DFT results

MnAl3 (P4_2/mnm, #136), +1.6% biaxial strain in the (001) plane / PBEsol / perpendicular strain ε⊥ along the (001) normal -2.087 %
MgLa2Y (P4mm, #99), -0.8% biaxial strain in the (001) plane / r²SCAN / perpendicular strain ε⊥ along the (001) normal 1.238 %
Sn3Si7 (I-4m2), -1% biaxial strain in the (001) plane / r²SCAN / perpendicular strain ε⊥ along the (001) normal 0.815 %
Cr2Mn3Al (P4/mmm, #123), +1.5% biaxial strain in the (001) plane / r²SCAN / perpendicular strain ε⊥ along the (001) normal -0.922 %
AgPbSeF (P4/nmm, #129), +1% biaxial strain in the (001) plane / HSE06 / perpendicular strain ε⊥ along the (001) normal -1.270 %